Computed values

DFT (LDA) run on hexagonal Pr2O3 finished: cell parameter a = 3.847 Å, c = 5.941 Å; vs lab value: a = 3.859, c = 6.008 Å (trigonal)
r²SCAN+D3(BJ) run on C5H5ClIAs (P21/m), at 3 GPa finished: cell parameter a = 7.141 Å, cell parameter along the b axis = 5.976 Å, c = 8.188 Å, theoretical density = 2.893 g/cm3, mean nearest-neighbor separation = 1.300 Å, d_min(I–first shell) = 1.650 Å